Task: estimate the r²SCAN result for SrHgF4 (No. 123).
Answer: electron effective mass m* 0.54 m0

Task: estimate the r2SCAN+rVV10 result for Ba3Bi4O (No. 14).
Answer: B 28.7 GPa

Task: estimate the PBEsol+U result for Cr substituting for Cu in Cu2O (Pn-3m) (1 in 16).
Answer: calculated largest Eg near the Fermi energy 0.222 eV and calculated gap between the highest occupied and lowest unoccupied levels 0.000 eV
As measured, undoped Cu2O (Pn-3m) has a band gap of 2.1 eV (298 K).

Task: estimate the r2SCAN+U result for Pb2Cu(AsO4)2 (C2/m).
Answer: main component Vzz of the EFG tensor at As -4.58 ×10²¹ V/m², EFG asymmetry parameter η at the As site 0.73, magnitude of the As quadrupole coupling constant 34.5 MHz and highest As NQR frequency 18.7 MHz